Simulation summary

Crystal  Symmetry  Theory  Result
rhombohedral Co3MnLi4O8  #166  DFT (PBE)  volume of the unit cell (hexagonal axes) 399.7 Å³; number of atoms in the cell 48; volume per atom 8.327 Å³
hexagonal PdTiGe  #189  PET-OMat-S (machine-learned potential)  volume of the unit cell (Z = 3) 142.7 Å³